* TlSbO3 (R-3): r2SCAN+rVV10 layer electron affinity 2.50 eV, layer thickness between outermost nuclei 5.27 Å, layer strain when freed -0.4 %, layer spacing in the crystal 7.02 Å, shortest contact between layers 3.54 Å